Computed values

Ag2 Al2 Se3 Te1 (C2, No. 5), Al-site Fe by r2SCAN+rVV10 with HSE06 band edges -> unpaired electrons (charge 0) 5, unpaired electrons (charge -1) 4
Pt1 Ru1 Sn2 Ta2 (I$\bar{4}$2d, No. 122), Sn-site N by r2SCAN with HSE06 band edges -> unpaired electrons (charge +1) 0.00, unpaired electrons (charge 0) 1, unpaired electrons (charge -1) 0.00, unpaired electrons (charge -2) 1, unpaired electrons (charge -3) 0.00
Ba2 Ge1 S4 (Pnma, No. 62), Ge-site Fe by r2SCAN+rVV10 with HSE06 band edges (remark: The perfect crystal gains by a distortion that a defect or a carrier set off in another calculation, so it is probably unstable at 0 K, and these numbers are for the undistorted form) -> unpaired electrons (charge +2) 2, unpaired electrons (charge +1) 3, unpaired electrons (charge 0) 4, unpaired electrons (charge -1) 5, unpaired electrons (charge -2) 4
S1 Se2 (C2, No. 5), missing Se atom by r2SCAN+rVV10 with HSE06 band edges (remark: From another starting structure this defect rearranged the whole cell, so a lower form exists, its energies are upper limits, and its levels may be wrong) -> unpaired electrons (charge +1) 1, unpaired electrons (charge 0) 0.00, unpaired electrons (charge -1) 1, unpaired electrons (charge -2) 0.00